Calculated properties

Q: What does DFT (r2SCAN) give for PbGeAs2 (space group I-42d) (remark: doubtful: the cell is unstable against strain in DFT)?
A: The elastic stiffness c11 is 104.3 GPa, the elastic stiffness c12 is 54.02 GPa, the elastic stiffness c13 is 35.37 GPa, the elastic stiffness c33 is 33.05 GPa and the elastic stiffness c44 is 16.97 GPa.

Task: estimate the DFT (PBEsol) result for TaRb3Se4 (space group #217) (remark: doubtful: the cell is unstable against strain in DFT).
Answer: elastic stiffness c11 36.31 GPa, elastic stiffness c12 3.90 GPa and elastic stiffness c44 -5.33 GPa

Task: estimate the DFT (PBEsol) result for Ag5H4F (space group R-3m).
Answer: elastic stiffness c11 119.7 GPa, elastic stiffness c12 102.5 GPa, elastic stiffness c13 90.41 GPa, elastic stiffness c33 168.1 GPa and elastic stiffness c44 13.23 GPa

Q: What does hybrid DFT (HSE06) give for SnPo (space group #216)?
A: The elastic stiffness c11 is 23.59 GPa, the elastic stiffness c12 is 24.31 GPa and the elastic stiffness c44 is -10.45 GPa.

Task: estimate the MACE-MPA-0 (machine-learned potential) result for TaMoC2 (space group #156) (remark: doubtful: the cell is unstable against strain in DFT).
Answer: elastic stiffness c11 245.9 GPa, elastic stiffness c12 309.7 GPa, elastic stiffness c13 162.8 GPa, elastic stiffness c33 355.6 GPa and elastic stiffness c44 82.70 GPa

Task: estimate the B3LYP result for cesium manganese bromide (space group #194) (remark: from a calculation that gave no moduli).
Answer: elastic stiffness c11 17.0 GPa, elastic stiffness c12 6.4 GPa, elastic stiffness c13 3.3 GPa, elastic stiffness c33 32.6 GPa, elastic stiffness c44 -0.2 GPa and elastic stiffness c66 5.3 GPa
Experimentally, it has a C33 of 39.3 GPa (single crystal, 298 K, ultrasonic phase comparison) and a C44 of 2.9 GPa (single crystal, 298 K, ultrasonic phase comparison).

Q: What does BLYP give for rhombohedral antimony telluride (remark: it relaxed far from the starting structure; from a calculation that gave no moduli)?
A: The elastic stiffness c11 is 32.8 GPa, the elastic stiffness c12 is 6.7 GPa, the elastic stiffness c13 is 0.0 GPa, the elastic stiffness c33 is 0.4 GPa, the elastic stiffness c44 is 0.2 GPa and the elastic stiffness c66 is 13.0 GPa.

Q: What does rev-vdW-DF2 give for Mg7Si4O16H2 (space group #5) (remark: in the model cell's axes, which needn't be the real crystal's)?
A: The elastic stiffness c11 is 250 GPa, the elastic stiffness c12 is 63.4 GPa, the elastic stiffness c13 is 84.2 GPa, the elastic stiffness c33 is 272 GPa, the elastic stiffness c44 is 86.5 GPa and the elastic stiffness c66 is 81.6 GPa.